Computed values

compound & space group & method & specific heat at 300 K [J/(g K)] & electrons part of heat capacity [J/(mol K)] \\
\hline
Al$_5$Co$_2$ & P6$_3$/mmc, #194 & r2SCAN meta-GGA & 0.609 & 0.7 \\
HfGe & Fm$\bar{3}$m, #225 & r2SCAN meta-GGA & 0.191 & 0.2 \\
NiCo$_7$Si$_{16}$ & Fm$\bar{3}$m, #225 & r2SCAN meta-GGA & 0.561 & 5 \\
Al$_6$Mn & Cmcm, #63 & r2SCAN meta-GGA & 0.736 & 1.4 \\
NiAs-type AlAs & P6$_3$/mmc, #194 & r2SCAN meta-GGA & 0.469 & 0.2 \\
rhombohedral Sb & - & r²SCAN+rVV10 & 0.203 & 0.1 \\
Cr$_5$Ge$_3$ & I4/mcm, #140 & r2SCAN meta-GGA & 0.413 & 4.0 \\
Ti3AlC4 & Pm-3m & r2SCAN meta-GGA & 0.668 & 1.6 \\
Zr$_4$N & Cmce, #64 & r2SCAN meta-GGA & 0.299 & 2.0 \\
Ni3Sn-type SnMn$_3$ & - & r2SCAN meta-GGA & 0.350 & 2.0 \\
C11b MoSi$_2$ & - & r2SCAN meta-GGA & 0.421 & 0.3 \\
C40 TaSi$_2$ & P6$_4$22, #181 & r2SCAN meta-GGA & 0.280 & 0.6 \\
Al$_4$HfC$_4$ & P$\bar{3}$m1, #164 & r2SCAN meta-GGA & 0.467 & 0.9 \\
BiSr$_2$ & I4/mmm, #139 & r²SCAN+rVV10 & 0.198 & 0.6 \\
D022 Al$_3$Ta & I4/mmm, #139 & r2SCAN meta-GGA & 0.339 & 0.4 \\
Ti4C3N & Pm-3m & r2SCAN meta-GGA & 0.577 & 1.6 \\